{"formula": "WOs8Pd", "sg": "Amm2", "xc": "PBE", "total magnetic moment per formula unit [μB]": 0.00}
{"formula": "LiMgAlSi3As6", "sg": "P21", "xc": "HSEsol", "total magnetic moment [μB per formula unit]": 0.00}